Formula & Space group & Method & Result \\
\hline
tetragonal Ga$_2$ZnPdY & I$\bar{4}$m2 & r2SCAN meta-GGA & main component V$_{zz}$ of the EFG tensor at Zn -0.24 ×10²¹ V/m²; asymmetry parameter η of the Zn EFG tensor 0.00; magnitude of C$_Q$(Zn) 0.694 MHz; highest zero-field quadrupole resonance frequency of the Zn nuclei 0.208 MHz; main component V$_{zz}$ of the EFG tensor at Ga -2.28 ×10²¹ V/m²; asymmetry parameter η of the Ga EFG tensor 0.80 \\
cubic ULiRb$_2$Cl$_6$ & Fm$\bar{3}$m & r2SCAN+U & main component V$_{zz}$ of the EFG tensor at Rb 0.00 ×10²¹ V/m²; main component V$_{zz}$ of the EFG tensor at Li 0.00 ×10²¹ V/m²; main component V$_{zz}$ of the EFG tensor at U 0.00 ×10²¹ V/m²; main component V$_{zz}$ of the EFG tensor at Cl 2.76 ×10²¹ V/m²; asymmetry parameter η of the Cl EFG tensor 0.00; magnitude of C$_Q$(Cl) 5.45 MHz \\